Al5Ga3N8 (P-4)
functional: MACE-MPA-0 (machine-learned potential)
volume of the conventional unit cell: 176.4 Å³
number of formula units Z: 1

NiPSi (P2_13)
functional: r2SCAN meta-GGA
cell volume V (Z = 4): 167.5 Å³

Cu2Sc2STe3 (C2)
functional: DFT-LDA
volume of the unit cell: 346.0 Å³
number of formula units Z: 2

zinc-blende ZnSe (F-43m)
functional: PBE+D4
unit-cell volume: 181.6 Å³
number of formula units Z: 4
volume per atom: 22.70 Å³